F5 Mn3 O1 (C2/m, monoclinic) was studied in r2SCAN+U, where its C44 equals 26.9 GPa, its C55 equals 66.9 GPa, its C66 equals 18.2 GPa, its C15 equals -8.6 GPa, its C25 equals 30.8 GPa and its C35 equals -8.4 GPa.
C₁₂H₂₂Br₂MgN₁₀O₆ (P1̄, triclinic) was studied in r2SCAN+rVV10, where its C11 equals 17.5 GPa, its C12 equals 14.5 GPa, its C13 equals 5.0 GPa, its C22 equals 46.7 GPa, its C23 equals 11.3 GPa and its C33 equals 45.2 GPa.
Within r2SCAN, As (arsenic) (Pm3̄m, cubic) is found to have a C11 of 205 GPa, a C12 of 27.2 GPa and a C44 of 35.0 GPa.
YScCu4 (Immm) was studied in r2SCAN, where its C11 equals 140 GPa, its C12 equals 69.0 GPa, its C13 equals 112 GPa, its C22 equals 102 GPa, its C23 equals 63.7 GPa and its C33 equals 149 GPa.